* CaLaFeCrO6 in Pc: r²SCAN+U and HSE06 elastic stiffness constant C46 0.8 GPa
* Zr5Ru6Sb in Immm: DFT (r2SCAN) DOS at EF with SOC 0.43 per eV per atom
* Pd5AuZn4 in P4/mmm: DFT (r2SCAN) unscreened Drude plasma frequency ħω_p 6.68 eV, lowest principal unscreened plasma frequency 6.24 eV, LSPR quality factor −ε′/ε″ (λ = 633 nm) 0.65, solar absorptance of an opaque sample 32 %, luminous transmittance of a 10 nm thick film 35 %, hyperbolic window width 0.00 eV
* C8H9F8N4NiP in P4/nmm: r²SCAN+rVV10 highest spin moment in any atom-centred sphere 1.65 Bohr magnetons
* CaAg2In in Fm-3m: r²SCAN+D3(BJ)-ATM mean atomic volume 21.1 Å³ per atom
* CsNaAgH3 in P21/m: DFT (r2SCAN) electron DOS effective mass 0.72 m_e, conduction band effective density of states Nc at 300 K 1.5e+19 cm^-3, splitting between the lowest and second-lowest conduction bands 0.36 eV, effective mass of holes 2.9 m_e, density of states effective mass of holes 6.9 m_e, NV (300 K) 4.6e+20 cm^-3
* TiMn2GaC2 in P63/mmc: DFT (r2SCAN) K0 166 GPa
* ordered CuCNSe0.5S0.5 in Pm, m/n superlattice, m = 1, n = 1: DFT (PBEsol) mean atomic volume 17.8 Å³ per atom
* tetragonal CsAuBr3 perovskite in I4/mmm: r²SCAN+rVV10 formation energy per atom -1.03 eV per atom
* interface of In0.625Ga0.375P0.625Sb0.375 with CdMgS (Cd fraction 0.8125) grown on AlAs0.5625Sb0.4375(110): HSE06 with spin–orbit coupling (remark: this method failed a lab check: barrier for electrons) CBO (Cd0.8125Mg0.1875S relative to In0.625Ga0.375P0.625Sb0.375) -0.225 eV
* CaCu3Rh4O12 in Im-3: DFT (r2SCAN) logarithmic volume derivative of the magnetic moment 7.25, incompressibility K 230 GPa
* Hf3NbRh2 in P4/mmm: DFT (r2SCAN) DOS at EF with SOC 0.63 per eV per atom, binding energy per atom relative to free atoms (SOC included) 6.44 eV per atom
* HfZrFeIr in F-43m: r²SCAN with spin–orbit coupling Hf orbital moment for magnetization along the a axis -0.024 Bohr magnetons, Zr orbital moment for magnetization along the a axis -0.024 Bohr magnetons, Fe orbital moment for magnetization along the a axis 0.015 Bohr magnetons, Ir orbital moment for magnetization along the a axis 0.031 Bohr magnetons
* La2Cr2C3 in C2/m: DFT (r2SCAN) magnetic moment per atom 0.00 μB per atom
* BaCrSbO6 in P312: r²SCAN with spin–orbit coupling orbital contribution to the Cr magnetic moment with spins oriented along [0.05 0 1] -0.005 Bohr magnetons, orbital contribution to the Cr magnetic moment with spins oriented along [1 0 −0.04] -0.022 Bohr magnetons
* SrLa2Cu2 in P4/mbm: DFT (r2SCAN) avg. Bader charge (Sr) 0.85 e, avg. Bader charge (La) 0.97 e, avg. Bader charge (Cu) -1.40 e
* C13H16N6O in P-1: r²SCAN+rVV10 avg. Bader charge (C) 0.48 e, avg. Bader charge (H) 0.17 e, avg. Bader charge (O) -1.19 e, avg. Bader charge (N) -1.31 e
* ScCu2Al in Fm-3m: DFT (r2SCAN) mean atomic volume 14.6 Å³ per atom
* Ta4VS8 in P63/mmc: DFT (r2SCAN) density of electronic states at εF 0.32 per eV per atom
* Zn2VSe4 in I-4: hybrid DFT (HSE06) magnetic moment per atom 0.14 μB per atom
* NiAs-type MnSb in P63/mmc, (0001) surface, ending in half a plane of Mn over Sb: DFT (r2SCAN) Mn surface-atom displacement along the outward normal, referenced to the slab center -0.18 angstrom
* InGaZnO4 in P2/m, N on O's site next to Sn on Ga's site, an ordered alloy: hybrid DFT (HSE06) (remark: the host may rearrange around N_O–Sn_Ga(+3)) spin magnetic moment in the +3 charge state 1 Bohr magnetons
* ScPd8Sb2 in C2/m: DFT (r2SCAN) mean atomic volume 16.7 Å³ per atom
* Pt (111) (Fm-3m) on a BeSiN2 (100) (Pna21) substrate: r²SCAN+rVV10 (remark: this method failed a lab check: work of separation) ideal work of separation 3.14 J/m2
* Ti5AlBi3 in P63/mcm, interstitial O atom: DFT (r2SCAN) interstitial oxygen binding energy 2.88 eV, volume occupied by a single inserted O atom 16.8 Å³, Δμ_tot of the cell upon incorporation of a single O atom 0.00 Bohr magnetons
* Tl3VBr6 in P21/c: r²SCAN+U+rVV10 magnetic moment per atom 0.20 μB per atom
* BaYIO6 in P312: DFT (r2SCAN) mean atomic volume 16.9 Å³ per atom
* CaNiGa3 in I4mm: DFT (r2SCAN) absorptive part of the interband relative permittivity at 0.5 eV 54, absorptive part of the interband relative permittivity at 0.75 eV 36, absorptive part of the interband relative permittivity at 1 eV 34, absorptive part of the interband relative permittivity at 1.25 eV 25, absorptive part of the interband relative permittivity at 1.5 eV 24, absorptive part of the interband relative permittivity at 2 eV 14
* U2Co2Sn in P4/mbm: DFT (r2SCAN) principal EFG component Vzz at the Co site -5.17 ×10²¹ V/m², Co quadrupolar asymmetry parameter ηQ 1, absolute value of eQV_zz/h at the cobalt nucleus 52.5 MHz, highest NQR transition frequency for Co 10.0 MHz, principal EFG component Vzz at the Sn site 9.01 ×10²¹ V/m², Sn quadrupolar asymmetry parameter ηQ 0.00
* MnRhSnO6 in P42nm: r²SCAN+U electron occupation of the 3d subshell per manganese atom 4.8, Mn 3d-band center vs. VBM (occupied states) -4.91 eV, electron occupation of the 4d subshell per rhodium atom 6.9, Rh 4d-band center vs. VBM (occupied states) -3.52 eV, electron occupation of the 5s subshell per tin atom 0.6, Sn 5s-band center vs. VBM (occupied states) -7.51 eV
* Zr2Co in I4/mcm, neutral Co-site vacancy, Co-rich chemical potentials: DFT (r2SCAN) E_form 1.75 eV
* Ru3AgCu2 in P3m1: DFT (LDA) density of states N(E) averaged over approximately EF ± 0.2 eV 1.063 states/eV per atom